Computed values

Crystal  Symmetry  Theory  Result
FrRbHgF₄ (francium rubidium mercury fluoride)  I4mm  r2SCAN shifted to the HSE06 gap  optical absorption edge at 1 μm⁻¹ (direct transitions only) 5.11 eV; computed absorption onset relative to the band gap 1.44 eV; optical absorption edge at 10 μm⁻¹ (direct transitions only) 5.24 eV; 589 nm absorption coefficient due to k-conserving transitions 0.00 per μm; ideal solar conversion efficiency of a 0.5 micron thick PV cell without phonon-assisted absorption 0.0 %
Cs₂NaAg₃F₁₂ (cesium sodium silver fluoride)  R3̄  r2SCAN shifted to the HSE06 gap  optical absorption edge at 1 μm⁻¹ (direct transitions only) 3.97 eV; computed absorption onset relative to the band gap 0.11 eV; optical absorption edge at 10 μm⁻¹ (direct transitions only) 4.32 eV; 589 nm absorption coefficient due to k-conserving transitions 0.00 per μm; ideal solar conversion efficiency of a 0.5 micron thick PV cell without phonon-assisted absorption 0.0 %
Li₂CrO₄ (lithium chromium oxide)  R3̄  r2SCAN shifted to the HSE06 gap  optical absorption edge at 1 μm⁻¹ (direct transitions only) 4.44 eV; computed absorption onset relative to the band gap 0.04 eV; optical absorption edge at 10 μm⁻¹ (direct transitions only) 4.50 eV; 589 nm absorption coefficient due to k-conserving transitions 0.00 per μm; ideal solar conversion efficiency of a 0.5 micron thick PV cell without phonon-assisted absorption 0.0 %
BaPtH₆ (barium platinum hydride)  R3̄m  r2SCAN shifted to the HSE06 gap  optical absorption edge at 1 μm⁻¹ (direct transitions only) 4.16 eV; computed absorption onset relative to the band gap 0.24 eV; optical absorption edge at 10 μm⁻¹ (direct transitions only) 4.25 eV; 589 nm absorption coefficient due to k-conserving transitions 0.00 per μm; ideal solar conversion efficiency of a 0.5 micron thick PV cell without phonon-assisted absorption 0.0 %
C₁₂H₈O₃S  P1̄  r2SCAN+rVV10 shifted to the HSE06 gap  optical absorption edge at 1 μm⁻¹ (direct transitions only) 4.08 eV; computed absorption onset relative to the band gap 0.01 eV; optical absorption edge at 10 μm⁻¹ (direct transitions only) 4.16 eV; 589 nm absorption coefficient due to k-conserving transitions 0.00 per μm; ideal solar conversion efficiency of a 0.5 micron thick PV cell without phonon-assisted absorption 0.0 %
PbUO₄ (lead uranium oxide)  Pbcm  r2SCAN shifted to the HSE06 gap  optical absorption edge at 1 μm⁻¹ (direct transitions only) 3.82 eV; computed absorption onset relative to the band gap 0.68 eV; optical absorption edge at 10 μm⁻¹ (direct transitions only) 4.33 eV; 589 nm absorption coefficient due to k-conserving transitions 0.00 per μm; ideal solar conversion efficiency of a 0.5 micron thick PV cell without phonon-assisted absorption 0.8 %
Na₂SrPuO₄ (sodium strontium plutonium oxide)  P2/m  r2SCAN shifted to the HSE06 gap  optical absorption edge at 1 μm⁻¹ (direct transitions only) 3.49 eV; computed absorption onset relative to the band gap 0.15 eV; optical absorption edge at 10 μm⁻¹ (direct transitions only) 5.36 eV; 589 nm absorption coefficient due to k-conserving transitions 0.00 per μm; ideal solar conversion efficiency of a 0.5 micron thick PV cell without phonon-assisted absorption 1.2 %
C15H13BrN2  P-1  r2SCAN+rVV10 shifted to the HSE06 gap  optical absorption edge at 1 μm⁻¹ (direct transitions only) 3.97 eV; computed absorption onset relative to the band gap 0.03 eV; optical absorption edge at 10 μm⁻¹ (direct transitions only) 4.02 eV; 589 nm absorption coefficient due to k-conserving transitions 0.00 per μm; ideal solar conversion efficiency of a 0.5 micron thick PV cell without phonon-assisted absorption 0.0 %
P₄N₄F₈  P2₁/c  r2SCAN+rVV10 shifted to the HSE06 gap  optical absorption edge at 1 μm⁻¹ (direct transitions only) 7.93 eV; computed absorption onset relative to the band gap 0.82 eV; optical absorption edge at 10 μm⁻¹ (direct transitions only) 9.11 eV; 589 nm absorption coefficient due to k-conserving transitions 0.00 per μm; ideal solar conversion efficiency of a 0.5 micron thick PV cell without phonon-assisted absorption 0.0 %
C28H32CdN2O4P2S4  P-1  r2SCAN+rVV10 shifted to the HSE06 gap  optical absorption edge at 1 μm⁻¹ (direct transitions only) 2.87 eV; computed absorption onset relative to the band gap 0.03 eV; optical absorption edge at 10 μm⁻¹ (direct transitions only) 4.24 eV; 589 nm absorption coefficient due to k-conserving transitions 0.00 per μm; ideal solar conversion efficiency of a 0.5 micron thick PV cell without phonon-assisted absorption 1.6 %
CuMg₃₀ZnO₃₂ (copper magnesium zinc oxide)  P4/mmm  r2SCAN shifted to the HSE06 gap  optical absorption edge at 1 μm⁻¹ (direct transitions only) 4.34 eV; computed absorption onset relative to the band gap 0.96 eV; optical absorption edge at 10 μm⁻¹ (direct transitions only) 8.17 eV; 589 nm absorption coefficient due to k-conserving transitions 0.00 per μm; ideal solar conversion efficiency of a 0.5 micron thick PV cell without phonon-assisted absorption 0.0 %
Lu₄(Te₄O₁₀)(SO₄)₄  P1̄  r2SCAN shifted to the HSE06 gap  optical absorption edge at 1 μm⁻¹ (direct transitions only) 5.28 eV; computed absorption onset relative to the band gap 0.10 eV; optical absorption edge at 10 μm⁻¹ (direct transitions only) 5.40 eV; 589 nm absorption coefficient due to k-conserving transitions 0.00 per μm; ideal solar conversion efficiency of a 0.5 micron thick PV cell without phonon-assisted absorption 0.0 %
Sr₄FeSbO₈  Cmmm  r2SCAN+U shifted to the HSE06 gap  optical absorption edge at 1 μm⁻¹ (direct transitions only) 3.70 eV; computed absorption onset relative to the band gap 0.07 eV; optical absorption edge at 10 μm⁻¹ (direct transitions only) 4.59 eV; 589 nm absorption coefficient due to k-conserving transitions 0.00 per μm; ideal solar conversion efficiency of a 0.5 micron thick PV cell without phonon-assisted absorption 0.4 %
PuCl₃ (plutonium chloride)  P6₃/m  r2SCAN shifted to the HSE06 gap  optical absorption edge at 1 μm⁻¹ (direct transitions only) 3.26 eV; computed absorption onset relative to the band gap 0.06 eV; optical absorption edge at 10 μm⁻¹ (direct transitions only) 6.20 eV; 589 nm absorption coefficient due to k-conserving transitions 0.00 per μm; ideal solar conversion efficiency of a 0.5 micron thick PV cell without phonon-assisted absorption 2.2 %
SrBi₂Mo₄O₁₆ (strontium bismuth molybdenum oxide)  C2/c  r2SCAN shifted to the HSE06 gap  optical absorption edge at 1 μm⁻¹ (direct transitions only) 3.96 eV; computed absorption onset relative to the band gap 0.01 eV; optical absorption edge at 10 μm⁻¹ (direct transitions only) 4.00 eV; 589 nm absorption coefficient due to k-conserving transitions 0.00 per μm; ideal solar conversion efficiency of a 0.5 micron thick PV cell without phonon-assisted absorption 0.0 %
LiAg₂Br₃ (lithium silver bromide)  Cc  r2SCAN+rVV10 shifted to the HSE06 gap  optical absorption edge at 1 μm⁻¹ (direct transitions only) 3.30 eV; computed absorption onset relative to the band gap 0.08 eV; optical absorption edge at 10 μm⁻¹ (direct transitions only) 4.81 eV; 589 nm absorption coefficient due to k-conserving transitions 0.00 per μm; ideal solar conversion efficiency of a 0.5 micron thick PV cell without phonon-assisted absorption 2.3 %
NaLi₂AgS₂ (sodium lithium silver sulfide)  Ibam  r2SCAN shifted to the HSE06 gap  optical absorption edge at 1 μm⁻¹ (direct transitions only) 3.97 eV; computed absorption onset relative to the band gap 0.50 eV; optical absorption edge at 10 μm⁻¹ (direct transitions only) 4.33 eV; 589 nm absorption coefficient due to k-conserving transitions 0.00 per μm; ideal solar conversion efficiency of a 0.5 micron thick PV cell without phonon-assisted absorption 0.2 %
CuFeCrO₄ (copper iron chromium oxide)  P4₁22  r2SCAN+U shifted to the HSE06 gap  optical absorption edge at 1 μm⁻¹ (direct transitions only) 3.65 eV; computed absorption onset relative to the band gap 0.51 eV; optical absorption edge at 10 μm⁻¹ (direct transitions only) 4.81 eV; 589 nm absorption coefficient due to k-conserving transitions 0.00 per μm; ideal solar conversion efficiency of a 0.5 micron thick PV cell without phonon-assisted absorption 1.0 %
C₁₃H₁₄N₄S  Pc  r2SCAN+rVV10 shifted to the HSE06 gap  optical absorption edge at 1 μm⁻¹ (direct transitions only) 4.15 eV; computed absorption onset relative to the band gap 0.00 eV; optical absorption edge at 10 μm⁻¹ (direct transitions only) 4.16 eV; 589 nm absorption coefficient due to k-conserving transitions 0.00 per μm; ideal solar conversion efficiency of a 0.5 micron thick PV cell without phonon-assisted absorption 0.0 %
BaCuIO₆  P312  r2SCAN shifted to the HSE06 gap  optical absorption edge at 1 μm⁻¹ (direct transitions only) 2.87 eV; computed absorption onset relative to the band gap 0.04 eV; optical absorption edge at 10 μm⁻¹ (direct transitions only) 3.02 eV; 589 nm absorption coefficient due to k-conserving transitions 0.00 per μm; ideal solar conversion efficiency of a 0.5 micron thick PV cell without phonon-assisted absorption 5.4 %
C12H14N4  P-1  r2SCAN+rVV10 shifted to the HSE06 gap  optical absorption edge at 1 μm⁻¹ (direct transitions only) 3.36 eV; computed absorption onset relative to the band gap 0.16 eV; optical absorption edge at 10 μm⁻¹ (direct transitions only) 3.68 eV; 589 nm absorption coefficient due to k-conserving transitions 0.00 per μm; ideal solar conversion efficiency of a 0.5 micron thick PV cell without phonon-assisted absorption 1.8 %
Rb2Cr2O7  P21/c  r2SCAN shifted to the HSE06 gap  optical absorption edge at 1 μm⁻¹ (direct transitions only) 4.35 eV; computed absorption onset relative to the band gap 0.00 eV; optical absorption edge at 10 μm⁻¹ (direct transitions only) 4.40 eV; 589 nm absorption coefficient due to k-conserving transitions 0.00 per μm; ideal solar conversion efficiency of a 0.5 micron thick PV cell without phonon-assisted absorption 0.0 %
Na(H₃PO₄)(H₂PO₄)  P2₁/c  r2SCAN shifted to the HSE06 gap  optical absorption edge at 1 μm⁻¹ (direct transitions only) 8.36 eV; computed absorption onset relative to the band gap 0.79 eV; optical absorption edge at 10 μm⁻¹ (direct transitions only) 9.34 eV; 589 nm absorption coefficient due to k-conserving transitions 0.00 per μm; ideal solar conversion efficiency of a 0.5 micron thick PV cell without phonon-assisted absorption 0.0 %
BiXeF9  P-1  r2SCAN+rVV10 shifted to the HSE06 gap  optical absorption edge at 1 μm⁻¹ (direct transitions only) 3.89 eV; computed absorption onset relative to the band gap 0.03 eV; 589 nm absorption coefficient due to k-conserving transitions 0.00 per μm; ideal solar conversion efficiency of a 0.5 micron thick PV cell without phonon-assisted absorption 0.1 %
MgPa₂O₆ (magnesium protactinium oxide)  Pnnm  r2SCAN shifted to the HSE06 gap  optical absorption edge at 1 μm⁻¹ (direct transitions only) 4.98 eV; computed absorption onset relative to the band gap 0.27 eV; optical absorption edge at 10 μm⁻¹ (direct transitions only) 5.31 eV; 589 nm absorption coefficient due to k-conserving transitions 0.00 per μm; ideal solar conversion efficiency of a 0.5 micron thick PV cell without phonon-assisted absorption 0.0 %
Tl2MnGeCl6  R-3  r2SCAN+U+rVV10 shifted to the HSE06 gap  optical absorption edge at 1 μm⁻¹ (direct transitions only) 3.84 eV; computed absorption onset relative to the band gap 0.25 eV; optical absorption edge at 10 μm⁻¹ (direct transitions only) 4.17 eV; 589 nm absorption coefficient due to k-conserving transitions 0.00 per μm; ideal solar conversion efficiency of a 0.5 micron thick PV cell without phonon-assisted absorption 0.3 %
Ca11Si4O18S  I4/mmm  r2SCAN shifted to the HSE06 gap  optical absorption edge at 1 μm⁻¹ (direct transitions only) 5.14 eV; computed absorption onset relative to the band gap 0.11 eV; optical absorption edge at 10 μm⁻¹ (direct transitions only) 6.13 eV; 589 nm absorption coefficient due to k-conserving transitions 0.00 per μm; ideal solar conversion efficiency of a 0.5 micron thick PV cell without phonon-assisted absorption 0.0 %
Na3PbF7  Cm  r2SCAN shifted to the HSE06 gap  optical absorption edge at 1 μm⁻¹ (direct transitions only) 5.33 eV; computed absorption onset relative to the band gap 0.32 eV; optical absorption edge at 10 μm⁻¹ (direct transitions only) 5.79 eV; 589 nm absorption coefficient due to k-conserving transitions 0.00 per μm; ideal solar conversion efficiency of a 0.5 micron thick PV cell without phonon-assisted absorption 0.0 %
(N₂H₆)(BF₄)₂  P1̄  r2SCAN+rVV10 shifted to the HSE06 gap  optical absorption edge at 1 μm⁻¹ (direct transitions only) 10.63 eV; computed absorption onset relative to the band gap 0.20 eV; optical absorption edge at 10 μm⁻¹ (direct transitions only) 11.25 eV; 589 nm absorption coefficient due to k-conserving transitions 0.00 per μm; ideal solar conversion efficiency of a 0.5 micron thick PV cell without phonon-assisted absorption 0.0 %
GaNpCl₄ (gallium neptunium chloride)  R3̄m  r2SCAN+rVV10 shifted to the HSE06 gap  optical absorption edge at 1 μm⁻¹ (direct transitions only) 3.67 eV; computed absorption onset relative to the band gap 0.27 eV; optical absorption edge at 10 μm⁻¹ (direct transitions only) 4.67 eV; 589 nm absorption coefficient due to k-conserving transitions 0.00 per μm; ideal solar conversion efficiency of a 0.5 micron thick PV cell without phonon-assisted absorption 0.4 %
TlCu(CO₃)(OH)  P6₃/m  r2SCAN+rVV10 shifted to the HSE06 gap  optical absorption edge at 1 μm⁻¹ (direct transitions only) 4.31 eV; computed absorption onset relative to the band gap 0.40 eV; optical absorption edge at 10 μm⁻¹ (direct transitions only) 4.57 eV; 589 nm absorption coefficient due to k-conserving transitions 0.00 per μm; ideal solar conversion efficiency of a 0.5 micron thick PV cell without phonon-assisted absorption 0.0 %
ScVO₄ (scandium vanadium oxide)  C2/m  r2SCAN shifted to the HSE06 gap  optical absorption edge at 1 μm⁻¹ (direct transitions only) 3.96 eV; computed absorption onset relative to the band gap 0.13 eV; optical absorption edge at 10 μm⁻¹ (direct transitions only) 4.04 eV; 589 nm absorption coefficient due to k-conserving transitions 0.00 per μm; ideal solar conversion efficiency of a 0.5 micron thick PV cell without phonon-assisted absorption 0.0 %